{"compound": "SnGeSi₄N₈", "space_group": "#6", "system": "V(N)⁰ (site 7 of 8), 28-atom cell, from the pure elements", "method": "MACE-MPA-0 (machine-learned potential)", "E_f [eV]": 1.02}